Crystal	Symmetry	Theory	Maximum first-shell bond length around nickel [Å]
Nb8Mo6FeNi	Fmmm	r2SCAN	3.209